At the rev-vdW-DF2 level, YCo3B2 [P6/mmm, no. 191] shows a cell volume (Z = 1) of 64.50 Å³ and a volume per atom of 10.75 Å³.
At the r2SCAN+rVV10 level, RbAmTe2 [P63/mmc] shows a unit cell volume of 308.8 Å³, a number of atoms in the cell of 8 and a volume per atom of 38.60 Å³.
According to r²SCAN, Co5Li [P4/mmm] has a unit cell volume (6 atoms) of 67.60 Å³.
According to r²SCAN, Ca4SnO5 [Pmm2, no. 25] has a unit cell volume of 1206 Å³ and a number of atoms in the cell of 80.